Simulation summary

## Ti₂ReZn (P4/mmm)
r²SCAN results
Im ε_inter at ħω = 0.5 eV: 47
Im ε_inter at ħω = 0.75 eV: 22
Im ε_inter at ħω = 1 eV: 15
Im ε_inter at ħω = 1.25 eV: 22
Im ε_inter at ħω = 1.5 eV: 25
Im ε_inter at ħω = 2 eV: 20

## YMg11Al (C2/m)
r²SCAN results
Im ε_inter at ħω = 3 eV: 6.3
Im ε_inter at ħω = 5 eV: 1.3

## CaAu₆Zn (P4/mmm)
r²SCAN results
Im ε_inter at ħω = 0.5 eV: 56
Im ε_inter at ħω = 0.75 eV: 58
Im ε_inter at ħω = 1 eV: 52
Im ε_inter at ħω = 1.25 eV: 26
Im ε_inter at ħω = 1.5 eV: 24
Im ε_inter at ħω = 2 eV: 11

## Ca3RhGa3Ge2 (P-62m)
r²SCAN results
Im ε_inter at ħω = 3 eV: 13
Im ε_inter at ħω = 5 eV: 8.5

## La3Mg4Pd4 (Immm)
r²SCAN results
Im ε_inter at ħω = 0.5 eV: 98
Im ε_inter at ħω = 0.75 eV: 59
Im ε_inter at ħω = 1 eV: 43
Im ε_inter at ħω = 1.25 eV: 29
Im ε_inter at ħω = 1.5 eV: 22
Im ε_inter at ħω = 2 eV: 12

## Cr₂Ir₃Zn (P4/mmm)
r²SCAN results
Im ε_inter at ħω = 3 eV: 25
Im ε_inter at ħω = 5 eV: 7.5

## Ti₂Au₆In (C2/m)
r²SCAN results
Im ε_inter at ħω = 3 eV: 16
Im ε_inter at ħω = 5 eV: 9.9

## V₃MnAl₂ (P4mm)
r²SCAN results
Im ε_inter at ħω = 3 eV: 22
Im ε_inter at ħω = 5 eV: 8.3

## Lu₂Ta₂O₇ (Fd-3m)
r²SCAN results
Im ε_inter at ħω = 0.5 eV: 8.4
Im ε_inter at ħω = 0.75 eV: 10
Im ε_inter at ħω = 1 eV: 9.5
Im ε_inter at ħω = 1.25 eV: 12
Im ε_inter at ħω = 1.5 eV: 8.3
Im ε_inter at ħω = 2 eV: 3.2

## D019 YMg₃ (P6₃/mmc)
r²SCAN results
Im ε_inter at ħω = 3 eV: 9.4
Im ε_inter at ħω = 5 eV: 4.4

## LaNi₂Au (Pmma)
r²SCAN results
Im ε_inter at ħω = 0.5 eV: 68
Im ε_inter at ħω = 0.75 eV: 53
Im ε_inter at ħω = 1 eV: 39
Im ε_inter at ħω = 1.25 eV: 27
Im ε_inter at ħω = 1.5 eV: 23
Im ε_inter at ħω = 2 eV: 18

## CaRhGaGe₂ (I-4m2)
r²SCAN results
Im ε_inter at ħω = 0.5 eV: 24
Im ε_inter at ħω = 0.75 eV: 27
Im ε_inter at ħω = 1 eV: 30
Im ε_inter at ħω = 1.25 eV: 27
Im ε_inter at ħω = 1.5 eV: 25
Im ε_inter at ħω = 2 eV: 17

## Y₂Cu₃Si (Fmmm)
r²SCAN results
Im ε_inter at ħω = 0.5 eV: 71
Im ε_inter at ħω = 0.75 eV: 57
Im ε_inter at ħω = 1 eV: 39
Im ε_inter at ħω = 1.25 eV: 32
Im ε_inter at ħω = 1.5 eV: 22
Im ε_inter at ħω = 2 eV: 11

## Ca₂CuZn₇ (P-4m2)
r²SCAN results
Im ε_inter at ħω = 3 eV: 4.1
Im ε_inter at ħω = 5 eV: 4.7

## Y5RhS4 (I4/mmm)
r²SCAN results
Im ε_inter at ħω = 3 eV: 4.8
Im ε_inter at ħω = 5 eV: 4.7

## NiPdCuSn (F-43m)
r²SCAN results
Im ε_inter at ħω = 3 eV: 7.1
Im ε_inter at ħω = 5 eV: 8.9

## Na₃Mn₄F₁₂ (Im-3)
r2SCAN+U results
Im ε_inter at ħω = 3 eV: 0.04
Im ε_inter at ħω = 5 eV: 0.05

## ScAl3 (P63/mmc)
r²SCAN results
Im ε_inter at ħω = 3 eV: 21
Im ε_inter at ħω = 5 eV: 12

## Y₂Ir₃AlSi₄ (P-4m2)
r²SCAN results
Im ε_inter at ħω = 0.5 eV: 81
Im ε_inter at ħω = 0.75 eV: 40
Im ε_inter at ħω = 1 eV: 28
Im ε_inter at ħω = 1.25 eV: 20
Im ε_inter at ħω = 1.5 eV: 20
Im ε_inter at ħω = 2 eV: 14

## MgZrPt (Pnma)
r²SCAN results
Im ε_inter at ħω = 0.5 eV: 64
Im ε_inter at ħω = 0.75 eV: 45
Im ε_inter at ħω = 1 eV: 39
Im ε_inter at ħω = 1.25 eV: 21
Im ε_inter at ħω = 1.5 eV: 15
Im ε_inter at ħω = 2 eV: 14

## CrFeAl₂ (Fm-3m)
r²SCAN results
Im ε_inter at ħω = 0.5 eV: 20
Im ε_inter at ħω = 0.75 eV: 20
Im ε_inter at ħω = 1 eV: 12
Im ε_inter at ħω = 1.25 eV: 6.3
Im ε_inter at ħω = 1.5 eV: 6.7
Im ε_inter at ħω = 2 eV: 11

## Mg2Ni2Zn (Immm)
r²SCAN results
Im ε_inter at ħω = 3 eV: 15
Im ε_inter at ħω = 5 eV: 4.3

## CaRu2Si2 (Fddd)
r²SCAN results
Im ε_inter at ħω = 0.5 eV: 32
Im ε_inter at ħω = 0.75 eV: 14
Im ε_inter at ħω = 1 eV: 26
Im ε_inter at ħω = 1.25 eV: 22
Im ε_inter at ħω = 1.5 eV: 19
Im ε_inter at ħω = 2 eV: 13

## TiTaPt₂ (P4/mmm)
r²SCAN results
Im ε_inter at ħω = 3 eV: 14
Im ε_inter at ħω = 5 eV: 12

## Ra2ScReO6 (Fm-3m)
r²SCAN results
Im ε_inter at ħω = 3 eV: 0.95
Im ε_inter at ħω = 5 eV: 2.5

## HfFe₄Au (F-43m)
r²SCAN results
Im ε_inter at ħω = 3 eV: 13
Im ε_inter at ħω = 5 eV: 9.9

## Nb5Pd4Au (P4/mmm)
r²SCAN results
Im ε_inter at ħω = 0.5 eV: 72
Im ε_inter at ħω = 0.75 eV: 57
Im ε_inter at ħω = 1 eV: 48
Im ε_inter at ħω = 1.25 eV: 44
Im ε_inter at ħω = 1.5 eV: 36
Im ε_inter at ħω = 2 eV: 20

## PrYbSe₃ (Cmcm)
r2SCAN+rVV10 results
Im ε_inter at ħω = 0.5 eV: 22
Im ε_inter at ħω = 0.75 eV: 8.1
Im ε_inter at ħω = 1 eV: 3.0
Im ε_inter at ħω = 1.25 eV: 3.4
Im ε_inter at ħω = 1.5 eV: 2.0
Im ε_inter at ħω = 2 eV: 1.8

## BiPdPtO6 (P-31c)
r²SCAN results
Im ε_inter at ħω = 0.5 eV: 11
Im ε_inter at ħω = 0.75 eV: 11
Im ε_inter at ħω = 1 eV: 6.0
Im ε_inter at ħω = 1.25 eV: 3.1
Im ε_inter at ħω = 1.5 eV: 3.8
Im ε_inter at ħω = 2 eV: 5.9

## Zr₃RuZn₂ (P-3m1)
r²SCAN results
Im ε_inter at ħω = 0.5 eV: 59
Im ε_inter at ħω = 0.75 eV: 48
Im ε_inter at ħω = 1 eV: 43
Im ε_inter at ħω = 1.25 eV: 36
Im ε_inter at ħω = 1.5 eV: 34
Im ε_inter at ħω = 2 eV: 23

## Sc5Co4Ni (P4/mmm)
r²SCAN results
Im ε_inter at ħω = 0.5 eV: 21
Im ε_inter at ħω = 0.75 eV: 24
Im ε_inter at ħω = 1 eV: 22
Im ε_inter at ħω = 1.25 eV: 16
Im ε_inter at ħω = 1.5 eV: 15
Im ε_inter at ħω = 2 eV: 13

## Ca2CuAg3 (Fmmm)
r²SCAN results
Im ε_inter at ħω = 0.5 eV: 23
Im ε_inter at ħω = 0.75 eV: 5.8
Im ε_inter at ħω = 1 eV: 5.2
Im ε_inter at ħω = 1.25 eV: 24
Im ε_inter at ħω = 1.5 eV: 16
Im ε_inter at ħω = 2 eV: 10